{"formula": "Ba-Ir-Al compound Ba2IrAl", "sg": "R3m, no. 160", "xc": "r²SCAN+rVV10", "average Bader charge of Ba [e]": 0.79, "average Bader charge of Ir [e]": -2.90, "average Bader charge of Al [e]": 1.32}
{"formula": "Sr3Ni2Ga3", "sg": "Cmcm", "xc": "r²SCAN", "principal EFG component Vzz at the Ni site [×10²¹ V/m²]": -1.31, "Ni-site field-gradient asymmetry parameter": 0.37, "Ni quadrupolar coupling magnitude [MHz]": 5.15, "highest ν_NQR(Ni) [MHz]": 2.63}